PBEsol+DMFT predicts that PdCo2NiGe2 in P3m1 has a Sommerfeld constant of 12.432 mJ/(mol K²).
PBEsol+DMFT gives ZrMnGeC in P-6m2 a Sommerfeld constant of 24.668 mJ/(mol K²).
PBEsol+DMFT predicts that Mn3Co in I4/mmm has a Sommerfeld constant of 26.928 mJ/(mol K²).
PBEsol+DMFT gives tetragonal Co2Pt(110) surface in #139 (5.6 Å film) a Sommerfeld constant of 86.67 mJ/(mol K²).